DFT results

With HSE06, we obtain for Sr2Pt4NiGe3 [P-4m2] a density of states within about 0.4 eV of the Fermi energy of 0.491 states/eV per atom.
Calculations on La2CoPt3Ge4 [P-4m2, tetragonal] with r2SCAN yield a logarithmic volume derivative of the magnetic moment of 0.91 and a bulk modulus of 128 GPa.